Calculations on In₂GaAlP₃Sb [Cm] with PBEsol yield a lowest optical phonon at the zone centre (negative if imaginary) of 55.09 cm⁻¹.
Calculations on CaYSe₂ [R3̄m] with PBEsol yield a lowest optical phonon at the zone centre (negative if imaginary) of 148.8 cm⁻¹, a resistivity from phonons at 300 K (in the basal plane) of 22.51 μΩ cm, a resistivity from phonons at 300 K (along c) of 31.35 μΩ cm, an electron-phonon coupling constant λ of 0.339 and an electrons' mean free path at 300 K of 7.353 nm.
With rVV10, we obtain for SnPt₂S₆ [C2/m] a lowest optical phonon at the zone centre (negative if imaginary) of 74.43 cm⁻¹.
With MACE-MPA-0+D3(BJ) (machine-learned potential), we obtain for GeBiTe3 [P-31m] a lowest optical phonon at the zone centre (negative if imaginary) of 27.43 cm⁻¹.
With HSE06, we obtain for Pt₃Zn₂Sb [P3̄m1] (remark: doubtful: it relaxed to a cell whose proportions differ from the given one's by over 8%) a lowest optical phonon at the zone centre (negative if imaginary) of 48.99 cm⁻¹.
Calculations on Sc₃Hf₂AlRh₆ [Immm] (biaxially strained by -1.2% in the (010) plane) with r²SCAN yield a lowest optical phonon at the zone centre (negative if imaginary) of 91.05 cm⁻¹.
Calculations on Ag2ZnZrTe4 [I-4] with SevenNet-l3i5 (machine-learned potential) yield a lowest optical phonon at the zone centre (negative if imaginary) of 19.91 cm⁻¹.
Calculations on PtPd2 [P-3m1] (+2% biaxial strain in the (0001) plane) with HSE06 yield a lowest optical phonon at the zone centre (negative if imaginary) of 84.07 cm⁻¹.
Calculations on LiCaSeCl [R3m] with PBEsol yield a lowest optical phonon at the zone centre (negative if imaginary) of 47.15 cm⁻¹, a mean electronic relative permittivity of 3.249, a long-wavelength refractive index (mean over directions) of 1.803 and a birefringence (extraordinary less ordinary index) of -0.090.
Calculations on Pb₂SnCl₆ [R3̄m] with vdW-DF3-opt1 yield a lowest optical phonon at the zone centre (negative if imaginary) of 20.03 cm⁻¹.
Calculations on cooperite (PtS) ((110) plane strained biaxially by -2.4%, remaining dimensions unchanged) with HSE06 yield a lowest optical phonon at the zone centre (negative if imaginary) of 115.2 cm⁻¹.
Calculations on PN₂F₅ [Immm] with rVV10 yield a lowest optical phonon at the zone centre (negative if imaginary) of -412.2 cm⁻¹.
With PET-OMat-S (machine-learned potential), we obtain for MgHg2SSe2 [P3m1] a lowest optical phonon at the zone centre (negative if imaginary) of -71.65 cm⁻¹.
Calculations on Mn₃Co₄Si [I4/mmm] with PET-OMat-S (machine-learned potential) yield a lowest optical phonon at the zone centre (negative if imaginary) of 180.9 cm⁻¹.
With PET-OMat-S (machine-learned potential), we obtain for Mo₂RhAg [Pmmm] (keeping the Mo₂RhNi lattice) a lowest optical phonon at the zone centre (negative if imaginary) of 131.8 cm⁻¹.
With r²SCAN, we obtain for NiB [Cmcm] (shear strain of +3% between the [010] and [100] directions) a lowest optical phonon at the zone centre (negative if imaginary) of 204.7 cm⁻¹.
With r²SCAN, we obtain for K₂CdGeS₄ [I4̄] (keeping the K₂CdGeSe₄ lattice) a lowest optical phonon at the zone centre (negative if imaginary) of 42.48 cm⁻¹, a mean electronic relative permittivity of 4.092, a long-wavelength refractive index (mean over directions) of 2.023 and a birefringence (extraordinary less ordinary index) of -0.098.
Calculations on ZrIr2Zn [P4/mmm] (+1.5% biaxial strain in the (110) plane) with HSE12s yield a lowest optical phonon at the zone centre (negative if imaginary) of 129.6 cm⁻¹.
Calculations on Na4LiI5 [R-3m] with PBEsol yield a lowest optical phonon at the zone centre (negative if imaginary) of 29.85 cm⁻¹, a mean electronic relative permittivity of 3.620, a long-wavelength refractive index (mean over directions) of 1.903 and a birefringence (extraordinary less ordinary index) of -0.005.
Calculations on HgGeS [P3m1] with PBEsol yield a lowest optical phonon at the zone centre (negative if imaginary) of 59.94 cm⁻¹.
With HSE06, we obtain for SrCaAuSb [F4̄3m] a lowest optical phonon at the zone centre (negative if imaginary) of 46.62 cm⁻¹.
With WC, we obtain for YCuOSe [P4/nmm] (at a pressure of 5 GPa) a lowest optical phonon at the zone centre (negative if imaginary) of 84.39 cm⁻¹.
With PBEsol, we obtain for Al₃P₂Sb [P3m1] (-0.8% uniaxial strain parallel to [112̄0]) a lowest optical phonon at the zone centre (negative if imaginary) of 57.08 cm⁻¹, a mean lattice thermal conductivity at 300 K of 25.13 W/(m K), a lattice thermal conductivity across the c axis at 300 K of 30.56 W/(m K), a lattice thermal conductivity along the c axis at 300 K of 14.26 W/(m K) and a mean lattice thermal conductivity at 300 K with a single isotope of each element of 25.38 W/(m K).
Calculations on Ti6CN5 [R32] with PBEsol yield a lowest optical phonon at the zone centre (negative if imaginary) of 171.7 cm⁻¹.
Calculations on CaPdZn [Imma] with PBEsol yield a lowest optical phonon at the zone centre (negative if imaginary) of 99.25 cm⁻¹, an electron-phonon coupling constant λ of 0.392 and an electrons' mean free path at 300 K of 7.636 nm.
With PBEsol, we obtain for SrZrAs₂O₈ [C2/m] (at a pressure of 8 GPa) a lowest optical phonon at the zone centre (negative if imaginary) of -74.81 cm⁻¹, a mean electronic relative permittivity of 3.660 and a long-wavelength refractive index (mean over directions) of 1.913.
With SevenNet-l3i5 (machine-learned potential), we obtain for Ti₅TaIr₂ [P4̄m2] a lowest optical phonon at the zone centre (negative if imaginary) of 78.08 cm⁻¹.
With Stillinger-Weber (force field), we obtain for Cd4Zn2SSe5 [P3m1] a lowest optical phonon at the zone centre (negative if imaginary) of 34.79 cm⁻¹.
With r²SCAN, we obtain for Cu₂InGaTe₄ [I4̄] (biaxially strained by +1.5% in the (110) plane) a lowest optical phonon at the zone centre (negative if imaginary) of 55.90 cm⁻¹.
Calculations on eta-AuSn₄ [Ccce] ((010) plane strained biaxially by +1.6%, remaining dimensions unchanged) with SevenNet-l3i5 (machine-learned potential) yield a lowest optical phonon at the zone centre (negative if imaginary) of 23.71 cm⁻¹.
Calculations on SrCaSn2TeS3 [Pm] with PBEsol yield a lowest optical phonon at the zone centre (negative if imaginary) of 35.21 cm⁻¹.
With PBEsol, we obtain for hexagonal perovskite BaNiO₃ (-1% uniaxial strain parallel to [0001]) a lowest optical phonon at the zone centre (negative if imaginary) of 15.51 cm⁻¹.